Calculations on HfTi2In [P4/mmm, No. 123] with PBEsol+DMFT yield an electronic heat capacity coefficient γ of 10.620 mJ/(mol K²).
With PBEsol+DMFT, we obtain for HfMoS3Te [P3m1, No. 156] an electronic heat capacity coefficient γ of 6.780 mJ/(mol K²).